Calculated properties

Ir$_{2}$BiSbS$_{2}$ (P2$_{1}$); r2SCAN+rVV10; density: 11.35 g/cm³; energy above competing phases: 6 meV/atom; cohesive energy: 4.92 eV/atom
Ac$_{2}$Rb$_{2}$SeS$_{3}$ (Pm); r2SCAN+rVV10; density: 4.98 g/cm³; energy above competing phases: 3 meV/atom; cohesive energy: 4.82 eV/atom